Simulation summary

[PBEsol] In2Ga2AlAs3Sb2 (Cm): mixing energy relative to Ga4AlAs3Sb2 and In4AlAs3Sb2 in the R3m structure = 6.521 meV/atom